Calculated properties

ordered CdSnAs$_{0.5}$P$_{1.5}$ [C2, #5], electrons; HSE06 with spin–orbit coupling; highest power factor normalised by the relaxation time at 900 K with a Seebeck coefficient of magnitude no less than 100 microvolts per K: 5.3 ×10¹⁰ W/(m K² s)
NaKO [P4/nmm, #129], electrons; HSE06 with spin–orbit coupling; maximum PF/τ at 300 K: 2.6 ×10¹⁰ W/(m K² s); maximum PF/τ at 600 K: 7.1 ×10¹⁰ W/(m K² s); maximum PF/τ at 900 K: 13 ×10¹⁰ W/(m K² s)
ordered Mg$_{0.9375}$Zn$_{0.0625}$O [P4/mmm, #123], electrons; HSE06 with spin–orbit coupling; maximum PF/τ at 300 K: 2.5 ×10¹⁰ W/(m K² s); maximum PF/τ at 600 K: 6.9 ×10¹⁰ W/(m K² s); maximum PF/τ at 900 K: 12 ×10¹⁰ W/(m K² s)
stannite-type CdCu$_{2}$SiTe$_{4}$, electrons; HSE06 with spin–orbit coupling; maximum PF/τ at 300 K: 5.4 ×10¹⁰ W/(m K² s); maximum PF/τ at 600 K: 15 ×10¹⁰ W/(m K² s); maximum PF/τ at 900 K: 27 ×10¹⁰ W/(m K² s)
In$_{5}$AgSe$_{4}$S$_{4}$ [P$\bar{4}$2m, #111], holes; r²SCAN with spin–orbit coupling (remark: The undoped crystal's own electrons and holes change the coefficient by 10 μV/K or more up to 10¹⁸ per cm³ at 600 K and up to 10¹⁹ at 900 K, and the second set's often at heavier doping and lower temperature too. Those values, of which some even have their sign reversed, hang on the gap, and on giving electrons and holes the same relaxation time. r2SCAN usually makes a gap too narrow. HSE06 gives these bands a gap of 1.21 eV); maximum PF/τ at 300 K: 20 ×10¹⁰ W/(m K² s); maximum PF/τ at 600 K: 39 ×10¹⁰ W/(m K² s); maximum PF/τ at 900 K: 50 ×10¹⁰ W/(m K² s)
Sr$_{2}$P$_{2}$O$_{7}$ [Pnma, #62], electrons; r²SCAN with spin–orbit coupling; maximum PF/τ at 300 K: 3.0 ×10¹⁰ W/(m K² s); maximum PF/τ at 600 K: 8.4 ×10¹⁰ W/(m K² s); maximum PF/τ at 900 K: 15 ×10¹⁰ W/(m K² s)
MgAg$_{2}$GeTe$_{4}$ [I$\bar{4}$2m, #121], electrons; HSE06 with spin–orbit coupling; maximum PF/τ at 300 K: 4.8 ×10¹⁰ W/(m K² s); maximum PF/τ at 600 K: 14 ×10¹⁰ W/(m K² s); maximum PF/τ at 900 K: 25 ×10¹⁰ W/(m K² s)
Na$_{2}$Cd$_{3}$P$_{4}$O$_{14}$ [P$\bar{1}$, #2], holes; r²SCAN with spin–orbit coupling (remark: The holes are so heavy that they may hop rather than move in bands, which the calculation assumes); maximum PF/τ at 300 K: 5.9 ×10¹⁰ W/(m K² s); maximum PF/τ at 600 K: 6.9 ×10¹⁰ W/(m K² s); maximum PF/τ at 900 K: 7.4 ×10¹⁰ W/(m K² s)